InRhRuSc (space group Pmmm) was studied in r2SCAN, where its elastic stiffness constant C<sub>11</sub> equals 243 GPa, its elastic stiffness constant C<sub>12</sub> equals 121 GPa, its elastic stiffness constant C<sub>13</sub> equals 138 GPa, its elastic stiffness constant C<sub>22</sub> equals 259 GPa, its elastic stiffness constant C<sub>23</sub> equals 114 GPa and its elastic stiffness constant C<sub>33</sub> equals 257 GPa.
Within r2SCAN, GaIn<sub>3</sub>Au<sub>2</sub>Ca<sub>2</sub> (space group Cm) is found to have an elastic stiffness constant C<sub>44</sub> of 53.2 GPa, an elastic stiffness constant C<sub>55</sub> of 42.0 GPa, an elastic stiffness constant C<sub>66</sub> of 28.0 GPa, an elastic stiffness constant C<sub>15</sub> of -0.9 GPa, an elastic stiffness constant C<sub>25</sub> of 3.3 GPa and an elastic stiffness constant C<sub>35</sub> of 2.0 GPa.
Within r2SCAN, SrBiVO5 (space group P-1) is found to have an elastic stiffness constant C<sub>11</sub> of 75.5 GPa, an elastic stiffness constant C<sub>12</sub> of 22.9 GPa, an elastic stiffness constant C<sub>13</sub> of 24.7 GPa, an elastic stiffness constant C<sub>22</sub> of 96.4 GPa, an elastic stiffness constant C<sub>23</sub> of 15.3 GPa and an elastic stiffness constant C<sub>33</sub> of 98.9 GPa.
Within r2SCAN, Ti2TaSn (space group Cmcm) is found to have an elastic stiffness constant C<sub>44</sub> of 45.9 GPa, an elastic stiffness constant C<sub>55</sub> of 60.1 GPa and an elastic stiffness constant C<sub>66</sub> of 74.2 GPa.
Within r2SCAN, SnIrMgSc (space group F-43m) is found to have an elastic stiffness constant C<sub>11</sub> of 143 GPa, an elastic stiffness constant C<sub>12</sub> of 121 GPa and an elastic stiffness constant C<sub>44</sub> of 92.4 GPa.
Within r2SCAN+rVV10, MgGa2S4 (space group R-3m) is found to have an elastic stiffness constant C<sub>11</sub> of 116 GPa, an elastic stiffness constant C<sub>12</sub> of 43.1 GPa, an elastic stiffness constant C<sub>13</sub> of 14.4 GPa, an elastic stiffness constant C<sub>33</sub> of 52.9 GPa, an elastic stiffness constant C<sub>44</sub> of 14.3 GPa and an elastic stiffness constant C<sub>14</sub> of -1.7 GPa.
Within r2SCAN, Zn<sub>4</sub>Au<sub>3</sub>Ag<sub>2</sub>Cu<sub>2</sub> (space group P-3m1) (remark: elastically unstable) is found to have an elastic stiffness constant C<sub>11</sub> of 162 GPa, an elastic stiffness constant C<sub>12</sub> of 113 GPa, an elastic stiffness constant C<sub>13</sub> of 87.0 GPa, an elastic stiffness constant C<sub>33</sub> of 152 GPa, an elastic stiffness constant C<sub>44</sub> of 7.5 GPa and an elastic stiffness constant C<sub>14</sub> of -23.1 GPa.
Within r2SCAN, Co4Ni8Pt (space group C2/m) is found to have an elastic stiffness constant C<sub>46</sub> of -8.7 GPa.
Zn<sub>2</sub>Pd<sub>4</sub>MgGe (space group P4/mmm) was studied in r2SCAN, where its elastic stiffness constant C<sub>11</sub> equals 216 GPa, its elastic stiffness constant C<sub>12</sub> equals 76.9 GPa, its elastic stiffness constant C<sub>13</sub> equals 133 GPa, its elastic stiffness constant C<sub>33</sub> equals 148 GPa, its elastic stiffness constant C<sub>44</sub> equals 65.7 GPa and its elastic stiffness constant C<sub>66</sub> equals 6.6 GPa.
Within r2SCAN+U, Ba3Cr2O8 (space group Cc) is found to have an elastic stiffness constant C<sub>11</sub> of 117 GPa, an elastic stiffness constant C<sub>12</sub> of 52.0 GPa, an elastic stiffness constant C<sub>13</sub> of 55.5 GPa, an elastic stiffness constant C<sub>22</sub> of 115 GPa, an elastic stiffness constant C<sub>23</sub> of 56.1 GPa and an elastic stiffness constant C<sub>33</sub> of 157 GPa.
ZnHf<sub>4</sub>N<sub>2</sub> (space group Cmcm) was studied in r2SCAN, where its elastic stiffness constant C<sub>44</sub> equals 105 GPa, its elastic stiffness constant C<sub>55</sub> equals 137 GPa and its elastic stiffness constant C<sub>66</sub> equals 159 GPa.
Er3Ir3Ga8 (space group Immm) was studied in r2SCAN, where its elastic stiffness constant C<sub>44</sub> equals 61.0 GPa, its elastic stiffness constant C<sub>55</sub> equals 83.2 GPa and its elastic stiffness constant C<sub>66</sub> equals 51.2 GPa.